Calculated properties

According to DFT-r2SCAN, Ti$_3$NbNi$_4$ in I4mm has an electronic density of states near the Fermi level (within about 0.4 eV) of 0.915 states/eV per atom and a formation energy referenced to the P4/nmm phases of TiNi and NbNi of -25.09 meV/atom. At the DFT-r2SCAN level, CaRuO3 in Cmcm (at 300 K) shows a cutoff frequency for 50% of the phonon heat transport in 100 nm grains of 145 cm-1 and a cutoff frequency for 90% of the phonon heat transport in 100 nm grains of 393 cm-1.